Calculated properties

r2SCAN run on Hf5SnSe12 (space group F222, No. 22) finished: conventional cell volume = 1893 Å³, number of atoms in the cell = 72